Computed values

tetragonal Tl5Se2Br in I4/mcm by r²SCAN shifted to the HSE06 gap + spin-orbit coupling => calculated onset energy in excess of the band gap E_g 0.49 eV, direct absorption onset at α = 10 μm⁻¹ 1.65 eV, absorption coefficient at 589 nm from direct transitions 27 per μm, ideal solar conversion efficiency of a 0.5 micron thick PV cell without phonon-assisted absorption 6.6 %